orthorhombic silicon monotelluride (Pnma, #62); r²SCAN+D4; E_exf: 23.2 meV/Å^2; monolayer ionization potential: 3.704 eV; areal magnetization of an isolated monolayer: 0 μB per nm²; theoretical monolayer Eg,dir − Eg: 0.05 eV; theoretical Eg(monolayer) − Eg(bulk): 0.34 eV
In2ZrSe3 (P21/m); r²SCAN+rVV10; E_exf: 29.7 meV/Å^2; energy of exfoliation: 89 meV/atom; single-layer ionization energy (IE): 4.85 eV; electron affinity EEA of the free-standing monolayer: 3.88 eV; monolayer thickness t (top to bottom atomic plane): 8.68 Å
monoclinic tantalum(IV) selenide (Pm, #6); r²SCAN+rVV10; E_exf: 22.4 meV/Å^2; energy of exfoliation: 77 meV/atom; single-layer ionization energy (IE): 5.68 eV
monoclinic CrSe3 (P21/c, #14); r²SCAN+rVV10; E_exf: 20.5 meV/Å^2; energy of exfoliation: 70 meV/atom; single-layer ionization energy (IE): 5.95 eV; electron affinity EEA of the free-standing monolayer: 4.87 eV
monoclinic C12H12Cu2N8 (P21/c, #14); r²SCAN+rVV10; E_exf: 14.4 meV/Å^2; energy of exfoliation: 50 meV/atom; single-layer ionization energy (IE): 4.48 eV; electron affinity EEA of the free-standing monolayer: 2.64 eV; monolayer thickness t (top to bottom atomic plane): 6.49 Å
rhombohedral NbHSe2 (R3m, #160); r²SCAN+rVV10; E_exf: 21.7 meV/Å^2; energy of exfoliation: 55 meV/atom; single-layer ionization energy (IE): 6.47 eV; electron affinity EEA of the free-standing monolayer: 4.00 eV
monoclinic Fe2Al2Se5 (Cm, #8); r²SCAN+U+rVV10; E_exf: 15.4 meV/Å^2; exfoliation energy E_exf (dispersion term omitted): 2.57 meV/Å^2
rhombohedral MgSb2Te4 (R-3m, #166); r²SCAN+rVV10; E_exf: 19.2 meV/Å^2
trigonal Pb2CdI6 (P-31m, #162); r²SCAN+rVV10; E_exf: 11.2 meV/Å^2; energy of exfoliation: 65 meV/atom; exfoliation energy from a more stable stacking: 11.5 meV/Å^2